DFT results

compound & space group & theory & result \\
\hline
Rh2PdPt6 & C2/m & r2SCAN & E_hull 54 meV per atom; crystal binding energy relative to isolated atoms 5.43 eV atom⁻¹; DOS at EF 1.01 per eV per atom; γ_band 21.33 mJ/(mol K²); ρ_calc 18.1 g/cm^3; SOC-corrected formation energy 0.024 eV atom⁻¹ \\
monoclinic Cr4Mn2Zn3N3 & #15 & r2SCAN & E_hull 67 meV per atom; crystal binding energy relative to isolated atoms 3.68 eV atom⁻¹; DOS at EF 0.29 per eV per atom; γ_band 8.3 mJ/(mol K²); ρ_calc 6.63 g/cm^3 \\
trigonal PbSn2Se3 & #164 & r2SCAN+rVV10 & E_hull 31 meV per atom; crystal binding energy relative to isolated atoms 3.53 eV atom⁻¹; DOS at EF 0.008 per eV per atom; γ_band 0.108 mJ/(mol K²); ρ_calc 6.86 g/cm^3; SOC-corrected formation energy -0.473 eV atom⁻¹ \\
monoclinic Cr5As & #12 & r2SCAN & E_hull 170 meV per atom; crystal binding energy relative to isolated atoms 3.35 eV atom⁻¹; DOS at EF 0.32 per eV per atom; γ_band 4.50 mJ/(mol K²); ρ_calc 6.57 g/cm^3 \\